{"compound": "Ba4FeGaSe2", "space_group": "Pm, monoclinic", "method": "DFT-r2SCAN", "cell volume [Å³]": 298.2, "number of atoms in the cell": 8}
{"compound": "Ga6S7", "space_group": "P3m1, trigonal", "method": "DFT-r2SCAN", "cell volume (26 atoms) [Å³]": 571.5}
{"compound": "Mg4O24Sc3Si8", "space_group": "P2, monoclinic", "method": "DFT-r2SCAN", "cell volume (39 atoms) [Å³]": 446.5}
{"compound": "Mg7HgSe6Te2", "space_group": "Amm2", "method": "DFT-PBEsol", "cell volume [Å³]": 900.1, "number of formula units Z": 2}
{"compound": "AgBiLi2", "space_group": "Fm-3m, cubic", "method": "DFT-PBEsol", "cell volume [Å³]": 290.3, "number of atoms in the cell": 16}
{"compound": "Sc2TeSe2", "space_group": "Fddd", "method": "HSE06+D3", "cell volume [Å³]": 1973, "number of atoms in the cell": 80, "volume per atom [Å³]": 24.66}
{"compound": "Ag2Ga2SSe3", "space_group": "C2, monoclinic", "method": "DFT-HSE06", "cell volume [Å³]": 386.8, "number of formula units Z": 2, "volume per atom [Å³]": 24.18}
{"compound": "Ag2SrZn", "space_group": "R-3m, rhombohedral", "method": "DFT-r2SCAN", "cell volume (hexagonal axes, Z = 3) [Å³]": 291.1, "volume per atom [Å³]": 24.26}